First-principles data

formula, space group, method, crystallographic density Dx [g/cc], E_hull (compound itself excluded from the hull) [meV atom⁻¹], atomization energy per atom [eV per atom], N(EF) [per eV per atom]
orthorhombic CeNb₂N₄, Cmcm, r2SCAN, 7.49, 11, 6.57, 0.50